{"compound": "Al3 Ge2 Pt1 Sc3(10-10) surface", "space_group": "P-62m, #189", "system": "Sc termination above Ge", "method": "DFT (r2SCAN)", "surface formation energy [J m⁻²]": 1.2}
{"compound": "Ba1 S3 Zn2", "space_group": "Pca21, #29", "method": "DFT (r2SCAN)", "cell volume per atom [Å3/atom]": 24}
{"compound": "P-3m1 CaMg2As2(10-11) on I41/amd Mg2NF(001)", "method": "r2SCAN+rVV10", "work of separation [J m⁻²]": 1.15, "shortest film–substrate distance [Å]": 2.12, "interfacial dipole energy [eV]": 0.38}
{"compound": "Co1 Ga2 O6 Pt1", "space_group": "R-3m, #166", "method": "r2SCAN+U", "formation enthalpy [eV per atom]": -1.5}
{"compound": "Cl1 Lu1 O3 Ti1", "space_group": "C2/m, #12", "system": "calculated at 600 K", "method": "DFT (r2SCAN)", "ω at 50% κph accumulation (100 nm grains) [cm⁻¹]": 70, "ω at 90% κph accumulation (100 nm grains) [cm⁻¹]": 452}
{"compound": "Bi3InSe6", "space_group": "P21/m", "method": "r2SCAN+rVV10", "shear modulus G [GPa]": 19.2, "modulus of elasticity in tension [GPa]": 47.5, "Poisson's coefficient ν": 0.24, "volumetric mass density [g cm⁻³]": 7.10, "B [GPa]": 29.1, "universal elastic anisotropy index": 0.65}
{"compound": "Fe1 Ge1 H6 O6", "space_group": "P1, #1", "method": "RPBE", "G_iso [GPa]": 38.1, "Young's modulus (isotropic average) [GPa]": 93.4, "isotropic Poisson ratio ν": 0.227}
{"compound": "Ti6Fe5Ir", "space_group": "Immm", "method": "DFT (r2SCAN)", "Fermi-level DOS including spin-orbit effects [per eV per atom]": 0.47, "cohesive energy with SOC [eV per atom]": 5.15}
{"compound": "Hf2 N1 Zr1", "space_group": "Pnna, #52", "method": "DFT (r2SCAN)", "400–700 nm absorption cross section per volume of a sphere in water in the small-particle limit [μm²/μm³]": 17, "700–1350 nm absorption cross section per volume of a sphere in water in the small-particle limit [μm²/μm³]": 5.4}
{"compound": "Al1 N3 Sc1 Y1", "space_group": "P3m1, #156", "system": "neutral nitrogen-site vacancy (site 2 of 6), 48-atom simulation cell", "method": "DD-r2SCANH", "computed HOMO-LUMO gap [eV]": 0.000}
{"compound": "Ag2 Yb1(101) surface", "space_group": "I4/mmm, #139", "system": "a half layer of Ag termination above Yb and, on the other side, a half layer of Ag termination above Ag", "method": "DFT (r2SCAN)", "mean surface excess energy per unit area [J m⁻²]": 1.08, "azimuthally averaged mean surface stress (tensile > 0) [N/m]": 0.3}
{"compound": "cubic barium metastannate", "method": "HSE06@PBE", "computed band gap Eg [eV]": 2.6, "measured": "band gap 3.1 eV (perovskite)"}
{"compound": "O5 Sc2 Se1", "space_group": "P21/c, #14", "system": "holes in the valence band", "method": "r2SCAN with spin–orbit coupling", "remark": "The holes are so heavy that they may hop rather than move in bands, which the calculation assumes", "Seebeck coefficient α for a doping density of 1e+18/cm³ at room temperature [μV K⁻¹]": 694, "Seebeck coefficient α for a doping density of 1e+19/cm³ at room temperature [μV K⁻¹]": 496, "Seebeck coefficient α for a doping density of 1e+20/cm³ at room temperature [μV K⁻¹]": 300, "Seebeck coefficient α for a doping density of 1e+21/cm³ at room temperature [μV K⁻¹]": 127}
{"compound": "Ti2Cu3Ga3", "space_group": "Pmmm", "method": "DFT (r2SCAN)", "cell volume per atom [Å3/atom]": 14}
{"compound": "K2NaIrO6", "space_group": "Fm-3m", "method": "DFT (r2SCAN)", "computed min. direct gap (incl. SOC) [eV]": 0.44}
{"compound": "In7NAs6", "space_group": "R3", "method": "GFN1-xTB (tight binding)", "cell volume per atom [Å3/atom]": 26}
{"compound": "Ce1 Fe1 Ge2", "space_group": "Cmcm, #63", "method": "hybrid DFT (HSE06)", "remark": "doubtful: the average over energy may be far from the value at the Fermi level itself, and can even change the other way", "near-Fermi-level density of states (DOS, window half-width ≈ 0.2 eV) [states/eV per atom]": 0.645}
{"compound": "Bi1 Cr2 Fe1 O8", "space_group": "C2/m, #12", "method": "r2SCAN+U shifted to the HSE06 gap", "computed onset–gap separation (E_onset − E_gap) [eV]": 0.12, "α_direct at λ = 589 nm [per μm]": 10, "ideal PCE at 0.5 μm absorber thickness (direct transitions only) [%]": 26.0}
{"compound": "Bi1 Ca1 O6 Pu1", "space_group": "P-31c, #163", "method": "DFT (r2SCAN)", "m*_DOS (electrons) [m_0]": 19, "Nc at room temperature [per cm³]": 2.1e+21, "energy difference from the first conduction band to the next with the same spin [eV]": 0.00, "energy of the opposite-spin conduction band minimum above the CBM [eV]": 0.19, "hole effective mass [m_0]": 4.3, "hole density-of-states effective mass [m_0]": 7.1}
{"compound": "Bi1 Cl2 Cu1 S1", "space_group": "Cmcm, #63", "method": "DFT (r2SCAN)", "stiffness matrix element C11 [GPa]": 66.8, "stiffness matrix element C12 [GPa]": 31.8, "stiffness matrix element C13 [GPa]": 41.8, "stiffness matrix element C22 [GPa]": 45.1, "stiffness matrix element C23 [GPa]": 35.0, "stiffness matrix element C33 [GPa]": 136}
{"compound": "KSrCeCl6", "space_group": "P-31c", "method": "r2SCAN+U", "cell volume per atom [Å3/atom]": 34}
{"compound": "Sr4Ti3IrO12", "space_group": "P4/m", "system": "(110) surface, ending in Sr4O4 over 2 O and, on the other side, ending in 2 O over Ti3IrO4", "method": "DFT (r2SCAN)", "mean surface excess energy per unit area [J m⁻²]": 1.28, "azimuthally averaged mean surface stress (tensile > 0) [N/m]": 2.0}
{"compound": "Mg2 Ru1 Sc2", "space_group": "I4/mmm, #139", "method": "DFT (r2SCAN)", "Vzz(Sc) [×10²¹ V/m²]": 1.33, "electric field gradient asymmetry η at the scandium nucleus": 0.00, "Sc quadrupolar coupling constant CQ (absolute value) [MHz]": 7.05, "highest Sc NQR frequency [MHz]": 1.51, "Vzz(Mg) [×10²¹ V/m²]": 0.06, "electric field gradient asymmetry η at the magnesium nucleus": 0.00}
{"compound": "Cs3Cd2PaO6", "space_group": "P-3m1", "method": "hybrid DFT (HSE06)", "computed band gap Eg [eV]": 2.9}